First-principles data

## Ni5PtSn2 (space group I4/mmm, no. 139), 119Sn nuclear gamma resonance (NGR) spectrum
r2SCAN results
isomeric shift of Sn referred to CaSnO3 or SnO2: 1.39 mm/s
tin quadrupole splitting Δ: -0.04 mm/s
V_zz at the Sn nucleus: 0.49 ×10²¹ V/m²
Sn quadrupolar asymmetry parameter η_Q: 0.41

## NaAcOsO6 (space group P312, no. 149)
r2SCAN results
number of electrons in occupied 2p states per O atom: 4.7
mean energy of the filled oxygen 2p states measured from the valence band edge: -1.91 eV

## CaGa2S4 (space group Cccm)
r2SCAN results
ΔH_f: -1.30 eV/atom

## Tl3BiO3 (space group P2_13, no. 198)
r2SCAN results
net magnetization: 0.00 Bohr magnetons per atom